First-principles data

Ti3Fe2Zn (space group P4/mmm, no. 123) (at a pressure of 7.5 GPa) was studied in HSEsol, where its volume equals 12.6 Å³ per atom.